- tetragonal Y4BiSe4 (I4/m): r2SCAN density 5.76 g/cm³, energy above competing phases 70 meV/atom, cohesive energy 5.08 eV/atom, states at Fermi level 0.29 per eV per atom
- monoclinic Na4PtSc3O8 (C2/m): r2SCAN distance to the next valence band of its spin 0.73 eV
- cubic EuInF6 (Fm-3m): r2SCAN shifted to the HSE06 gap onset of direct absorption at 10 per μm 7.76 eV, direct absorption at 589 nm 0.00 per μm, efficiency of an ideal solar cell 0.5 μm thick by direct absorption 0.0 %
- tetragonal Sc5CoIr4 (P4/mmm): r2SCAN theoretical band gap with spin-orbit coupling 0.00 eV
- rhombohedral BeMg3S2Se2 (R3m), -2.25% biaxial strain in the (10-10) plane, other dimensions held: M05 theoretical band gap 5.01 eV
- Hf2Co (I4/mcm): HSE06 volume 17.9 Å³/atom
- tetragonal LaNiO2 (P4/mmm), -3% biaxial strain in the (100) plane, other dimensions held: PBEsol (remark: without LO-TO splitting) highest zone-center phonon 653 cm-1
- rhombohedral Zn3GaRhO6 (R3m), n-type carriers: HSE06 + SOC Seebeck coefficient at 600 K (doping 1e+18 per cm³) -449 μV/K, Seebeck coefficient at 600 K (doping 1e+19 per cm³) -255 μV/K, Seebeck coefficient at 600 K (doping 1e+20 per cm³) -94 μV/K